Computed values

crystal; space group; system; method; remark; result
HgZn4Se2Te3; R3m; +1.2% uniaxial strain along [11-20]; PET-OMat-S+D3(BJ) (machine-learned potential); -; volume 27.4 Å³/atom
cubic La(100) grown on cubic BN(100), fit 2; -; -; r²SCAN+rVV10; -; minimum distance across the interface d_min 2.73 Å
Fr6H2BrF3; Cm; -; HSE06; -; volume 35.5 Å³/atom
AlAgTeSe; I212121; start: r²SCAN; GW (G₀W₀@r²SCAN); -; theoretical band gap Eg 2.35 eV
copper gallium chloride CuGaCl4; P-42c; -; DD-r²SCANH with spin-orbit coupling; -; smallest vertical gap relative to the band gap Eg, both from DD-r2SCANH 0.03 eV
Mg2Pt3Ga2; R-3m; -; r2SCAN; -; "CIELAB lightness L* 82; a* (CIELAB colour) -1; yellowness (b*) 9; CIELAB chroma C* 9"
Pm-3m YB6(110) on Pm-3m KMgF3(100); -; -; r²SCAN+rVV10; this method failed a lab check: work of separation; work of separation 0.817 J m-2
lanthanum yttrium oxide LaY7O12; I212121; (101) surface, terminated by LaO2 over Y2O2, from the bulk band edges; r2SCAN; -; surface electron affinity 0.15 eV
SnZnCuAgTe4; I-4; -; r²SCAN+rVV10; -; "average self-force constant of Ag 60 N/m; average self-force constant of Cu 73 N/m; average self-force constant of Zn 76 N/m; average self-force constant of Sn 137 N/m; average self-force constant of Te 116 N/m"
Ag-Cu compound Ag5Cu3; C2/m; -; r2SCAN; -; "length of lattice vector a 9.526 Å; lattice parameter b 2.863 Å; lattice constant c 9.284 Å"
Ni2S3O12; R-3; -; r²SCAN+U; -; "conduction-band effective mass parallel to the ab plane 9.3 m₀; me* along c 9.2 m₀"
barium terbium sulfide BaTb2S4; Pnma; substitutional Zr impurity at the Tb site, growth environment most conducive to this defect, lattice site 4c (0.08, 0.25, 0.9); r²SCAN+rVV10 with HSE06 band edges; further charges may be stable; "formation energy in the +1 charge state with the Fermi level at the valence band maximum -1.94 eV; formation energy in the 0 charge state with the Fermi level at the valence band maximum 0.33 eV; formation energy in the -1 charge state with the Fermi level at the valence band maximum 3.58 eV"